Simulation summary

Compound & Space group & Case & Functional & Remark & Result \\
\hline
monoclinic SnCuSeS$_{2}$ & C2/m, #12 & - & r²SCAN+rVV10 & without LO-TO splitting & highest Γ-point phonon frequency 367 cm^-1 \\
cubic MoMn$_{4}$Ti & F$\bar{4}$3m, #216 & - & TPSS & doubtful: the average over energy may be far from the value at the Fermi level itself, and can even change the other way & electronic density of states near the Fermi level (within about 0.2 eV) 1.555 states/eV per atom \\
orthorhombic SnHgCu$_{2}$Te$_{2}$S$_{2}$ & Fmm2, #42 & - & r²SCAN+rVV10 & - & imaginary part of the dielectric constant due to interband transitions at 0.5 eV 5.0; imaginary part of the dielectric constant due to interband transitions at 0.75 eV 5.4; imaginary part of the dielectric constant due to interband transitions at 1 eV 5.8; imaginary part of the dielectric constant due to interband transitions at 1.25 eV 5.9; imaginary part of the dielectric constant due to interband transitions at 1.5 eV 8.2; imaginary part of the dielectric constant due to interband transitions at 2 eV 6.2 \\
ZnGeF6 & R-3 & (01-12) surface, ending in F over 2 F & r²SCAN & - & occupied surface-state energy relative to the VBM 0.35 eV; direction-averaged surface stress (tensile positive) 0.5 N/m \\